La4Bi2S9 [#62] | r2SCAN+rVV10 | volume of the unit cell: 1479 Å³ | number of formula units Z: 4
Zn5S2SeTe2 [Cm] | PBEsol+D3(BJ) | volume of the unit cell: 457.7 Å³ | number of atoms in the cell: 20